We ran r2SCAN+rVV10 on TiN(001)/Al-terminated 211 MAX-type Ti2AlC(0001) and found that its work of separation is 1.48 J/m², its work of adhesion (at most twice the metal's surface energy) is 1.48 J/m², its contact angle is 100 degrees and its spacing is 2.18 Å. We ran HSE06 on Ba1 Te2(001) (Pnma) (Te termination above Ba, from the bulk band edges) and found that its surface ionization energy is 4.10 eV. When a small electron polaron in Ag1 As1 In2 S2 (I-4m2) is calculated with r2SCAN+rVV10 (remark: no self-trapped carrier was found), the trapping energy is 0.00 eV. We ran r²SCAN on Cu1 La2 P4 Rh3 (P-4m2) and found that its width of hyperbolic range is 0.00 eV and its mean interband ε2 from 800 to 2500 nm is 30. When Ni6 Sb1 W1 (Pmm2) is calculated with r²SCAN, the bulk modulus is 226 GPa. When Ti6IrGa2 (P-62m) is calculated with MACE-MPA-0 (machine-learned potential) (remark: without LO-TO splitting), the top optical phonon is 232 cm⁻¹. When Cu3 Sr1 Zn2 (P6/mmm) is calculated with SevenNet-0 (machine-learned potential), the shear modulus (Hill average) is 18.14 GPa, the Young's modulus (Hill average) is 49.87 GPa, the elastic constant C11 is 80.79 GPa, the elastic constant C12 is 53.58 GPa, the elastic constant C13 is 54.43 GPa and the elastic constant C33 is 123.4 GPa. We ran r2SCAN + spin-orbit coupling on positive charge carriers (holes) in C18H6Mg3O12 (R-3) (remark: The holes are so heavy that they may hop rather than move in bands, which the calculation assumes) and found that its Seebeck coefficient at 900 K (doping 1e+18 per cm³) is 896 μV/K, its Seebeck coefficient at 900 K (doping 1e+19 per cm³) is 698 μV/K, its Seebeck coefficient at 900 K (doping 1e+20 per cm³) is 500 μV/K and its Seebeck coefficient at 900 K (doping 1e+21 per cm³) is 304 μV/K. We ran rSCAN on Co1 Ga2 Ni1 (P4/mmm) and found that its density of states within about 0.2 eV of the Fermi level is 0.275 states/eV per atom, its mean Fermi velocity is 7.613 10⁵ m/s, its spin polarisation near the Fermi level is 19.76 % and its largest spin moment on one atom is 1.049 μB. We ran r2SCAN+rVV10 on Ag3 Cl6 Lu1 (R-3) and found that its energy above hull is 18 meV/atom, its cohesive energy is 3.63 eV/atom and its density is 4.91 g/cm³. We ran r2SCAN+U on Bi2 Mn1 Ni1 O6 (C2/c) and found that its volume is 11.7 Å³ per atom. We ran r²SCAN on Ag3 La1 O12 Ti4 (Im-3) and found that its electrons per atom (filled shells, Ag 4d) is 9.5, its band centre from the Fermi level (filled shells, Ag 4d) is -3.17 eV, its electrons per atom (filled shells, La 5d) is 1.1, its band centre from the Fermi level (filled shells, La 5d) is -4.07 eV, its electrons per atom (filled shells, La 4f) is 0.2 and its band centre from the Fermi level (filled shells, La 4f) is -2.90 eV. We ran rev-vdW-DF2 on Mo3 Se8 Ta1 (P-6m2) ((0001)-plane biaxial strain: -1.6%) and found that its density of states within about 0.4 eV of the Fermi level is 0.250 states/eV per atom, its energy relative to the unstrained cell is 7.239 meV/atom and its mean in-plane stress, positive in tension is -3.458 GPa. When ZnGePSb (Cc) is calculated with r²SCAN, the hole mass (harmonic mean over directions) is 0.130 m_e. When low-pressure Mg3BN3 is calculated with HSE06, the calculated least direct gap is 2.56 eV. When Cu1 Mn1 Ni2 (P4/mmm) is calculated with r²SCAN, the reflectance (450 nm) is 60 %, the reflectance (550 nm) is 62 %, the reflectance (633 nm) is 64 % and the reflectance (650 nm) is 63 %.